crystal & symmetry & functional & remark & Wiedemann–Franz electronic thermal conductivity at 300 K [W/m·K] & ratio of bulk modulus to shear modulus & longitudinal speed of sound [km s⁻¹] & transverse sound velocity [km s⁻¹] & mean sound speed [km s⁻¹] & θ_Debye [K] & κ_min [W/m·K] \\
\hline
hexagonal In3IrRhZr3 & P-6 & DFT-r2SCAN & metallic, and in good metals electrons carry most of the heat & 25 & 2.15 & 4.74 & 2.54 & 2.84 & 310 & 0.74 \\